First-principles data

Within r2SCAN, the 119Sn Mössbauer spectrum of Pt2TiSn (Cmcm) is found to have a tin isomer shift referenced to SnO₂ or CaSnO₃ of 1.77 mm/s, a Sn quadrupole splitting of -1.09 mm/s, a Sn-site Vzz of 11.6 ×10²¹ V/m² and an EFG asymmetry parameter η at the Sn site of 0.91.

Within r2SCAN+rVV10, tin-119 Mössbauer spectra of Bi₅Sn₂Sr₄ (P2/m, monoclinic) is found to have a tin isomer shift referenced to SnO₂ or CaSnO₃ of 2.18 mm/s, a Sn quadrupole splitting of 1.25 mm/s, a Sn-site Vzz of -14.4 ×10²¹ V/m² and an EFG asymmetry parameter η at the Sn site of 0.54.

Within r2SCAN, the 119Sn Mössbauer spectrum of CaRuSn (P4/nmm) is found to have a tin isomer shift referenced to SnO₂ or CaSnO₃ of 1.69 mm/s, a Sn quadrupole splitting of -0.09 mm/s, a Sn-site Vzz of 1.12 ×10²¹ V/m² and an EFG asymmetry parameter η at the Sn site of 0.00.

Tin-119 Mössbauer spectra of SnNpLi₂Cl₈ (P1̄, triclinic) was studied in r2SCAN, where its tin isomer shift referenced to SnO₂ or CaSnO₃ equals 4.33 mm/s, its Sn quadrupole splitting equals 0.83 mm/s, its Sn-site Vzz equals -9.21 ×10²¹ V/m² and its EFG asymmetry parameter η at the Sn site equals 0.75.

Tin-119 Mössbauer spectra of SnScCsF₆ (P3, trigonal) was studied in r2SCAN, where its tin isomer shift referenced to SnO₂ or CaSnO₃ equals 3.87 mm/s, its Sn quadrupole splitting equals 1.27 mm/s, its Sn-site Vzz equals -15.3 ×10²¹ V/m² and its EFG asymmetry parameter η at the Sn site equals 0.00.